Calculated properties

Sc7Sn3 (space group Immm) by r2SCAN => D(E_F) with spin-orbit interaction 0.66 per eV per atom
Gd2HfO5 (space group C2/c), at 300 K by r2SCAN => lattice thermal conductivity κ_L in the a direction 2.1 W/m·K, κ_ph ∥ b 1.9 W/m·K, c-axis phonon thermal conductivity k_ph 1.8 W/m·K
CaZnSbH (space group R-3m), (11-20) surface, 4.3 Å film by HSE06 => computed VBM–CBM gap 2.47 eV
Gd5Sn4 (space group Pnma) by r2SCAN => N(E_F) 0.35 per eV per atom
Ag2BaHfSe4 (space group I222) by r2SCAN => Kurtz–Perry effective second-harmonic generation coefficient d_KP 13.6 pm/V, maximum second-order NLO coefficient d for co-polarized fundamental and SH waves 18.6 pm/V, Miller coefficient 0.069 pm/V
Al2BiSe4 (space group P4/nnc), conduction electrons by HSE06 + SOC => Seebeck coefficient S at T = 300 K and doping concentration 1e+18 cm⁻³ -656 μV/K, Seebeck coefficient S at T = 300 K and doping concentration 1e+19 cm⁻³ -457 μV/K, Seebeck coefficient S at T = 300 K and doping concentration 1e+20 cm⁻³ -258 μV/K, Seebeck coefficient S at T = 300 K and doping concentration 1e+21 cm⁻³ -58 μV/K
Ca3Nb2O8 (space group R-3m) by PBEsol => enthalpy of formation -2.94 eV per atom
As2GeLa4Te (space group P2/m) by r2SCAN+rVV10 => reflectance at 450 nm 33 %, reflectance at 550 nm 32 %, reflectance at 633 nm 32 %, reflectance at 650 nm 32 %
Y3Ni2Ag3 (space group P-62m), +2% biaxial strain in the (0001) plane by r2SCAN => average volume per atom 20.6 Å^3/atom
Cu3GaV4O14 (space group P1) by r2SCAN+U => computed VBM–CBM gap 0.13 eV
LuIr2 (space group Fd-3m) by PBEsol + SOC => ρ(300 K) 130.0 μΩ·cm
MgTe (space group R-3m) by r2SCAN+rVV10 => shear modulus 8.8 GPa, tensile modulus 23.0 GPa, Poisson's coefficient ν 0.31, density 3.81 g cm⁻³, inverse volume compressibility 16.3 GPa, A_U 3.3 [observed: MgTe (wurtzite, P63mc): density 3.85 g/cm³]
Ag3CoO8Pd3 (space group C2/m) by r2SCAN+U => shortest Co–O bond length 1.92 Å, shortest Pd–O bond length 2.02 Å, shortest Ag–O bond length 2.28 Å
Ba3V2O8 (space group R-3m), Ba 3d core level, reference: barium, in space group 229 by r2SCAN => core-level-to-VBM binding energy difference 777.81 eV, shift in binding energy -2.69 eV, initial-state CLS -4.72 eV, final-state part of the XPS binding energy shift 2.04 eV
Ba2CaNpO6 (space group P2_1/c) by HSE06 => computed VBM–CBM gap 4.21 eV
(0001) Au2Sb surface (space group P6_3/mmc), 12.8 Å slab by PBEsol => surface energy per unit area 1.25 J m-2